First-principles data

WC predicts that InMg3Ni2Rh2 (space group Fmmm, #69) (remark: doubtful: it includes the strain energy of another functional's geometry) has a mixing energy relative to RhNiMg2 and RhNiIn2 in the P4/mmm structure of -65.99 meV/atom.